Computed values

r²SCAN shifted to the HSE06 gap gives Ir2MgNa3O6 (C2/m) a refractive index at long wavelengths of 2.45, an electronic permittivity of 5.98, a birefringence at long wavelengths of 0.901, a birefringence at 589 nm of 0.820, an onset of direct absorption at 1 per μm of 1.58 eV and a calculated onset above band gap of 0.00 eV.
r²SCAN+rVV10 shifted to the HSE06 gap predicts that cubic vacancy-ordered double perovskite Rb2TeI6 has a refractive index at long wavelengths of 2.53, an electronic permittivity of 6.40, a refractive index at 589 nm of 3.63, an onset of direct absorption at 1 per μm of 2.10 eV, a calculated onset above band gap of 0.39 eV and an onset of direct absorption at 10 per μm of 2.16 eV.
r²SCAN shifted to the HSE06 gap gives NaGa2VO6 (C2/c) a refractive index at long wavelengths of 1.85, an electronic permittivity of 3.42, a refractive index at 589 nm of 1.89, a birefringence at long wavelengths of 0.024, a birefringence at 589 nm of 0.027 and a Abbe number of 27.
r²SCAN+rVV10 shifted to the HSE06 gap predicts that HoYNBr3 (C2/m) has a refractive index at long wavelengths of 2.07, an electronic permittivity of 4.27, a refractive index at 589 nm of 2.13, a birefringence at long wavelengths of 0.062, a birefringence at 589 nm of 0.072 and a Abbe number of 23.